crystal	functional	remark	total spin moment [μB/formula unit]
kaliochalcite (KH3Cu2S2O10)	B3PW91	other calculations of this phase find no net moment	2.00